Task: estimate the r²SCAN+rVV10 result for orthorhombic distrontium stannate (Sr<sub>2</sub>SnO<sub>4</sub>) [Cmce].
Answer: unit cell volume 412.2 Å³ and number of atoms in the cell 28

Task: estimate the OFR2 result for cubic chromium metal (Cr) [Im-3m].
Answer: unit cell volume 22.12 Å³ and number of atoms in the cell 2

Task: estimate the LDA result for orthorhombic ZrSSe [I2<sub>1</sub>2<sub>1</sub>2<sub>1</sub>] (remark: doubtful: it relaxed to a cell whose proportions differ from the given one's by over 8%).
Answer: unit cell volume (12 atoms) 335.9 Å³

Task: estimate the MACE-MPA-0 (machine-learned potential) result for hexagonal ZrCo<sub>6</sub>Si<sub>6</sub> [P6/mmm].
Answer: unit cell volume 156.7 Å³ and number of formula units Z 1